Computed values

According to DFT-r2SCAN, tetragonal antimony [P4/mmm, #123] has a volume of the unit cell (1 atom) of 29.46 Å³.
At the DFT-r2SCAN level, monoclinic Zn3FeTa2N6 [P2_1, #4] shows a volume of the unit cell of 301.7 Å³ and a number of formula units Z of 2.
At the r2SCAN+U level, Cu4CoBr6F [Cm] shows a volume of the unit cell of 579.4 Å³ and a number of formula units Z of 2.
According to DFT-PBE, triclinic AgSnF6 [P-1, #2] has a volume of the unit cell of 132.0 Å³ and a number of formula units Z of 1.
According to DFT-HSE06, hexagonal La2O3 [P-3m1] has a volume of the unit cell (5 atoms) of 81.70 Å³ and a volume per atom of 16.34 Å³.
At the PBE+D3(BJ) level, β-gallium(II) sulfide shows a volume of the unit cell of 174.0 Å³, a number of formula units Z of 4 and a volume per atom of 21.75 Å³.
According to DFT-r2SCAN, hexagonal Fe5Si [P6_3/mmc, #194] has a volume of the unit cell of 143.2 Å³ and a number of atoms in the cell of 12.
At the DFT-r2SCAN level, HfAuGa [P-6m2] shows a volume of the unit cell (3 atoms) of 53.28 Å³.
According to DFT-r2SCAN, chalcopyrite copper aluminum diselenide has a volume of the unit cell of 345.0 Å³ and a number of atoms in the cell of 16.
According to DFT-PBEsol, orthorhombic CuHgSI [Pna2_1, #33] has a volume of the unit cell (16 atoms) of 407.2 Å³ and a volume per atom of 25.45 Å³.
At the DFT-r2SCAN level, W2CoPd2Si4 [P3m1] shows a volume of the unit cell (9 atoms) of 135.9 Å³.
At the DFT-r2SCAN level, cubic CaIn3Ge4 [Im-3m, #229] shows a volume of the unit cell (Z = 2) of 357.6 Å³ and a volume per atom of 22.35 Å³.